First-principles data

NaGe3P3 in Pmc2_1 by r2SCAN => electronic permittivity by r2SCAN 8.42
ZnGa2TiN4 in I-42m by r2SCAN => electronic permittivity by r2SCAN 6.41
BaBeSiO4 in P2_13 by r2SCAN => electronic permittivity by r2SCAN 2.83
In2TeCl6 in Fm-3m by r2SCAN => electronic permittivity by r2SCAN 4.57
tetragonal lithium metaborate by r2SCAN => electronic permittivity by r2SCAN 2.81
tetragonal thallium indium selenide by r2SCAN => electronic permittivity by r2SCAN 8.10
Sr7W4O19 in C2 by r2SCAN => electronic permittivity by r2SCAN 4.24
sodium magnesium trifluoride in R3c by r2SCAN => electronic permittivity by r2SCAN 1.89
Rb3CuC4 in I4/mmm by r2SCAN => electronic permittivity by r2SCAN 2.67
Rb2ZnGeSe4 in I-42m by r2SCAN => electronic permittivity by r2SCAN 5.03
LiW2N4H3 in R3m by r2SCAN => electronic permittivity by r2SCAN 8.63
NaPaXe2Br6 in Fm-3m by r2SCAN => electronic permittivity by r2SCAN 3.13